Calculated properties

Ca4CoO5 in R-3m
functional: r2SCAN+rVV10
total magnetic moment: 0.00 μB per formula unit

monoclinic Fe₂Pd₇ in #12
functional: DFT-r2SCAN
total spin moment per formula unit: 9.03 μB

NaLaRh2O6 in Pmn21
functional: DFT-r2SCAN
magnetic moment: 2.0 μB per formula unit

orthorhombic NiNb₂₉N₅₀ in #38
functional: DFT-r2SCAN
net moment: 0.00 μB/formula unit

orthorhombic AgTaS₃ in #63
functional: r2SCAN+rVV10
magnetic moment: 0.00 μB/formula unit

triclinic Na₂N₂O₃ in #2
functional: r2SCAN+rVV10
magnetic moment per formula unit: 0.00 μB

orthorhombic Ag₂PdCl₆ in #58
functional: DFT-r2SCAN
net moment: 0.00 μB/formula unit

Ag3SeF8 in C222
functional: DFT-r2SCAN
magnetic moment: 0.00 μB per formula unit

orthorhombic PbPdO₂ in #74
functional: r2SCAN+rVV10
total spin moment: 0.00 μB per formula unit

monoclinic Mn₂GaGe in #4
functional: DFT-r2SCAN
net moment: 0.00 μB/formula unit

monoclinic Sr₄Ca₂Hf₃O₁₀S₂ in #14
functional: DFT-r2SCAN
total spin moment: 0.00 μB per formula unit

Sr7Cu4Tc6O21 in P-1
functional: r2SCAN+U
total magnetic moment per formula unit: 0.00 μB

orthorhombic Co₄HfVSi₄ in #65
functional: DFT-PBEsol
remark: another spin order may be lower
magnetic moment per formula unit: 0.96 μB

rock-salt TbN
functional: DFT-PBE
remark: other calculations of this phase find no net moment
net moment: 6.05 μB/formula unit

cubic Mg₃WO₆ in #206
functional: DFT-HSE06
magnetic moment per formula unit: 0.00 μB

triclinic MnMoF₅ in #1
functional: r2SCAN+U
total spin moment: 0.00 μB per formula unit

ScMgCrH6 in F-43m
functional: DFT-r2SCAN
total magnetic moment: 1.00 μB/formula unit

orthorhombic Y₃CuSi₂ in #62
functional: DFT-r2SCAN
net moment: 0.00 μB/formula unit

V2SiO5 in P-1
functional: DFT-r2SCAN
remark: the magnetic order is undecided
total magnetic moment: 0.00 μB per formula unit

Al5O3N3 in Pmm2
functional: DFT-r2SCAN
magnetic moment: 0.00 μB per formula unit

orthorhombic HfVN₂ in #44
functional: DFT-PBE
remark: another spin order may be lower
magnetic moment per formula unit: 0.77 μB

hexagonal TlTiS₂ in #194
functional: DFT-r2SCAN
net moment per formula unit: 0.00 μB

orthorhombic CoPd₃ in #65
functional: DFT (LDA)
remark: another spin order may be lower
M_tot: 2.94 μB per formula unit

tetragonal Pb₂CdF₆ in #139
functional: PBE0
magnetic moment: 0.00 μB per formula unit

tetragonal Rb₂CrH₅ in #123
functional: DFT (LDA)
remark: not the ground state
magnetic moment per formula unit: 3.00 μB

orthorhombic AuV₂S₄ in #44
functional: DFT-r2SCAN
total spin moment: 0.00 μB/formula unit

trigonal Fe₅In in #164
functional: DFT-PBEsol
remark: another spin order may be lower
total magnetic moment: 11.44 μB/formula unit

FeB2 in P6/mmm
functional: DFT-r2SCAN
total magnetic moment per formula unit: 3.29 μB

tetragonal PuOs₂Ge₂ in #139
functional: DFT-r2SCAN
remark: another spin order may be lower
total spin moment: 5.49 μB/formula unit

orthorhombic TlMnSnF₇ in #63
functional: PBE+U
magnetic moment per formula unit: 0.00 μB

monoclinic Cu₃Al₂O₆ in #12
functional: r2SCAN+U
magnetic moment: 0.00 μB per formula unit

monoclinic MnNi₃Ga in #15
functional: DFT-HSE06
remark: other calculations of this phase find no net moment
magnetic moment per formula unit: 5.36 μB